Calculated properties

DFT-r2SCAN predicts that cubic Zn7MgSe8 (F-43m) has an electron Frohlich coupling of 0.415, an electron polaron binding of 13 meV, an electron polaron mass of 0.14 m_e, a hole Frohlich coupling of 0.948, a hole polaron binding of 30 meV and a hole polaron mass of 0.91 m_e.
DFT-r2SCAN predicts that orthorhombic Al12NiCr (Amm2) has a net moment of 0.0 μB/atom.
r2SCAN+rVV10 predicts that Fd-3m C(111) on Fm-3m Al(111) (remark: an idealized interface; this method failed its lab check) has an inverse interface capacitance with relaxed ions of -2.7 m²/F and an added equivalent oxide thickness with relaxed ions of -0.9 Å.
DFT-r2SCAN predicts that tetragonal Pd4P (I4_1/a) has a unscreened plasma energy of free electrons of 4.15 eV, a least unscreened plasma energy over polarisations of 3.71 eV, a plasmonic quality −ε1/ε2 at 633 nm of 0.49, a sunlight absorbed by an opaque piece of 37 %, a daylight through a 10 nm film of 32 % and a width of hyperbolic range of 0.00 eV.